Simulation summary

r2SCAN meta-GGA run on KNa2CuGe3Si (space group Pmn21) finished: conventional cell volume = 387.7 Å³, number of formula units Z = 2
r2SCAN meta-GGA run on Cu8Sn (space group I4/mmm) finished: cell volume (Z = 2) = 226.6 Å³
GGA-PBEsol run on nickel trialuminide (space group P6_3/mmc) finished: cell volume V = 113.9 Å³, number of atoms in the cell = 8, volume per atom = 14.23 Å³
r2SCAN+U run on Mn15SnO24 (space group R-3) finished: cell volume (hexagonal axes) = 1300 Å³, number of formula units Z = 3, volume per atom = 10.83 Å³
HSEsol+SOC run on CsRbO2Cl (space group Cm) finished: cell volume (Z = 2) = 284.8 Å³
GGA-PBE run on B2 HoMg finished: unit cell volume = 53.80 Å³, number of atoms in the cell = 2, volume per atom = 26.90 Å³
r2SCAN meta-GGA run on K4CaMo2S6 (space group C2) finished: unit-cell volume (26 atoms) = 700.7 Å³, volume per atom = 26.95 Å³
r2SCAN meta-GGA run on VWAs8 (space group C2) finished: conventional cell volume = 391.5 Å³, number of formula units Z = 2